Computed values

Q: What does r2SCAN give for Ir1 Ta5 W4 (P4/mmm, #123)?
A: The perceptual lightness L* is 79, the a* value is 1, the b* coordinate in CIELAB colour space is 5 and the CIELAB chroma C* is 5.